First-principles data

We ran a thermal average over PBEsol's bands (fitted to HSE06's) on N2S4O2 (P-1) and found that its valence-band conductivity effective mass based on HSE06 bands is 5.164 m0.

We ran a thermal average over PBEsol's bands (fitted to HSE06's, with spin-orbit coupling) on CaSc2Se4 (Fd-3m) and found that its valence-band conductivity effective mass based on HSE06 bands is 1.717 m0.